Simulation summary

| Compound | Space group | Method | DOS(E_F) [per eV per atom] |
|---|---|---|---|
| RuRh4In5 | P4/mmm | r2SCAN | 0.32 |
| CaPtGe2 | Cmcm, No. 63 | r2SCAN | 0.38 |
| HfZrAu6 | C2/m, No. 12 | r2SCAN | 0.48 |
| Cu2HgSnSe4 | Pmn2_1, No. 31 | r2SCAN+rVV10 | 0.006 |